Calculated properties

DFT (PBEsol) run on V₂ZnBa₂O₈ (space group P2₁/c) finished: unit cell volume = 773.8 Å³, number of formula units Z = 4
r2SCAN meta-GGA run on SnAgGd₃S₇ (space group P6₃) finished: cell volume V (24 atoms) = 529.4 Å³
r2SCAN+D4 run on AcTe3 (space group Cmcm) finished: volume of the conventional unit cell (16 atoms) = 549.3 Å³
GFN1-xTB (tight binding) run on wurtzite gallium phosphide (space group P6₃mc) finished: volume of the conventional unit cell = 90.13 Å³, number of formula units Z = 2
SevenNet-0 (machine-learned potential) run on Al₃Mn₂Cu (space group P4/mmm) finished: volume of the conventional unit cell = 80.02 Å³, number of formula units Z = 1
r2SCAN meta-GGA run on AlZn₂Fe₆ (space group C2/m) finished: conventional cell volume (18 atoms) = 222.8 Å³
r2SCAN meta-GGA run on InPt₄Sc₃ (space group Pmma) finished: unit cell volume = 282.6 Å³, number of formula units Z = 2
DFT (PBE) run on ScAgO₂ (space group P3m1) finished: unit-cell volume = 63.16 Å³, number of formula units Z = 1
r2SCAN meta-GGA run on Ni₃GeS₄ (space group Pmm2) finished: unit-cell volume = 132.9 Å³, number of formula units Z = 1
r2SCAN+U+rVV10 run on Ni₂CuBiO₆ (space group R3) finished: unit-cell volume (hexagonal axes, Z = 3) = 320.1 Å³
r2SCAN meta-GGA run on GaIr₂ (space group P2/m) finished: cell volume V (6 atoms) = 84.30 Å³
r2SCAN meta-GGA run on MgCu₂O₄ (space group I4₁/amd) finished: cell volume = 314.7 Å³, number of atoms in the cell = 28
DFT (PBEsol) run on Rb2Sn2O3 (space group R-3m) finished: unit cell volume (hexagonal axes, 21 atoms) = 481.3 Å³
r2SCAN meta-GGA run on CuNbTe₂ (space group P2₁/m) finished: cell volume = 181.5 Å³, number of formula units Z = 2
TM run on YNiLi (space group Pmma) finished: unit cell volume (Z = 2) = 120.7 Å³
r2SCAN+rVV10 run on CuSrSb (space group P6₃/mmc) finished: volume of the conventional unit cell (6 atoms) = 154.0 Å³
r2SCAN meta-GGA run on In₃AgAu₆ (space group P2₁/m) finished: conventional cell volume = 403.7 Å³, number of formula units Z = 2
AM05 run on rubidium arsenide (Rb₃As) (space group Fm3̄m) finished: unit cell volume = 612.5 Å³, number of formula units Z = 4
r2SCAN meta-GGA run on CaRh3SiGe (space group P-6m2) finished: volume of the conventional unit cell = 99.40 Å³, number of formula units Z = 1, volume per atom = 16.57 Å³
r2SCAN+SOC run on V2Pd (space group Fmmm) finished: cell volume (12 atoms) = 164.8 Å³
r2SCAN+rVV10 run on SnIn₃MgP₅ (space group P2₁) finished: cell volume V (40 atoms) = 1008 Å³, volume per atom = 25.21 Å³
r2SCAN meta-GGA run on Al₃Ag₃Ni (space group R3m) finished: unit cell volume (hexagonal axes, Z = 3) = 325.5 Å³
r2SCAN+rVV10 run on Cd₂Hg₂GeS₆ (space group Cc) finished: cell volume (44 atoms) = 1027 Å³
DFT (PBEsol) run on Cs3RbSe2 (space group P-4m2) finished: unit cell volume = 277.0 Å³, number of formula units Z = 1